Crystal & Space group & Functional & Result \\
\hline
Ti$_3$Bi$_2$ & R$\bar{3}$m, No. 166 & DFT (r2SCAN) & cell volume V (hexagonal axes) 647.1 Å³; number of atoms in the cell 30 \\
Ba$_2$SrAu & P4/mmm, No. 123 & BEEF-vdW & cell volume V (4 atoms) 184.7 Å³; volume per atom 46.18 Å³ \\
TiSn$_2$NbS$_8$ & P3m1, No. 156 & r2SCAN+D3(BJ) & cell volume V (12 atoms) 253.7 Å³; volume per atom 21.14 Å³ \\
Sn4GeSiSe3S5 & P1 & r2SCAN+rVV10 & cell volume V 359.0 Å³; number of formula units Z 1 \\
GeBiSe$_3$ & R$\bar{3}$, No. 148 & PET-OMat-S+D3(BJ) (machine-learned potential) & cell volume V (hexagonal axes) 809.1 Å³; number of formula units Z 6 \\
AuCdSb & F-43m & DFT (PBE) & cell volume V 297.4 Å³; number of atoms in the cell 12 \\
Au3PSSe3 & Cm & DFT (PBEsol) & cell volume V (16 atoms) 361.7 Å³ \\
FrKBr$_2$ & R$\bar{3}$m, No. 166 & LDA+SOC & cell volume V (hexagonal axes, 12 atoms) 464.5 Å³ \\
ZrVSi4 & P2/c & DFT (PBEsol) & cell volume V (Z = 2) 172.6 Å³ \\
ErCoSi & P4/nmm & DFT (PBEsol) & cell volume V (6 atoms) 99.82 Å³ \\
Sr$_5$C$_2$Te & Imm2, No. 44 & DFT (r2SCAN) & cell volume V 1836 Å³; number of atoms in the cell 48 \\
YInS$_3$ & Cm, No. 8 & r2SCAN+D3(BJ) & cell volume V 252.8 Å³; number of formula units Z 2 \\
In6AsSb5 & Cm & PBE+D3 & cell volume V 833.4 Å³; number of atoms in the cell 24 \\
CdZnGe$_2$O$_6$ & R3, No. 146 & DFT (PBE) & cell volume V (hexagonal axes) 333.1 Å³; number of formula units Z 3 \\
ZrAu$_2$Zn & Fm$\bar{3}$m, No. 225 & HSEsol & cell volume V (Z = 4) 277.7 Å³; volume per atom 17.35 Å³ \\
Ga$_3$AlSb$_4$ & P$\bar{4}$3m, No. 215 & DFT (PBEsol) & cell volume V 230.0 Å³; number of formula units Z 1 \\